Computed values

Q: What does r2SCAN+rVV10 give for C20H12N2O4Pb [P-1]?
A: The shear modulus is 4.8 GPa, the Young's modulus is 13.0 GPa, the Poisson ratio is 0.34, the density is 2.21 g/cm³, the hydrostatic bulk modulus is 10.3 GPa and the universal anisotropy index is 16.

Q: What does rVV10 give for SrPb3O4 [Pm] (remark: doubtful)?
A: The hole mass (harmonic mean over directions) is 0.674 m_e.